Within r2SCAN+rVV10, NiCrTe4 (C2/m) is found to have a monolayer work function of 5.15 eV, a monolayer thickness between outermost atomic centers of 3.18 Å, a single-layer strain on separation from the parent crystal of -4.3 %, a centre-to-centre layer separation in the crystal of 5.75 Å and a min. interlayer contact length of 3.63 Å.